2H-NbSe$_2$ by rev-vdW-DF2 → cell volume (Z = 2) 128.6 Å³
MnCoB2 (Pmc21) by DFT-PBEsol → volume of the unit cell 62.50 Å³, number of formula units Z 2, volume per atom 7.813 Å³
CsRbLi$_2$Cd$_2$Te$_4$ (No. 21) by MS-PBEl → unit-cell volume 700.7 Å³, number of formula units Z 2
MgSnAsSb (No. 160) by optB88-vdW → unit-cell volume (hexagonal axes) 377.5 Å³, number of formula units Z 3, volume per atom 31.46 Å³
Na$_2$ZnGe (No. 63) by DFT-PBE → cell volume (16 atoms) 379.4 Å³
ordered Si$_{0.5}$Ge$_{0.5}$ (No. 186) by hybrid DFT (HSE06) → conventional cell volume 170.4 Å³, number of atoms in the cell 8, volume per atom 21.30 Å³
Ti$_6$Sn$_2$N (No. 164) by DFT (r2SCAN) → unit cell volume 145.4 Å³, number of atoms in the cell 9
HfSnGe$_2$O$_8$ (No. 35) by DFT-PBEsol → unit cell volume (Z = 2) 260.8 Å³